formula	space group	theory	result
Ni3CoGe4	Pmn2_1	DFT (r2SCAN)	cell volume V (Z = 2) 210.4 Å³
CaZrN2	R-3m	hybrid DFT (HSE06)	volume of the unit cell (hexagonal axes, Z = 3) 158.2 Å³
TaWZrC3	P3m1	PET-OMAD-S (machine-learned potential)	unit cell volume (Z = 1) 67.12 Å³
Zr2SiGeO8	Pmmm	DFT (PBEsol)	cell volume V (12 atoms) 130.8 Å³
Ag2MoO4	Fd-3m	hybrid DFT (HSE06)	unit cell volume 828.8 Å³; number of atoms in the cell 56
Li2In2GeSe6	Cc	r2SCAN+rVV10	unit cell volume (Z = 4) 1134 Å³
NiAs-type vanadium phosphide	P6_3/mmc	DFT (r2SCAN)	volume of the unit cell 53.14 Å³; number of atoms in the cell 4
L12 SnPt3	-	PET-OMAD-S (machine-learned potential)	cell volume V 64.17 Å³; number of formula units Z 1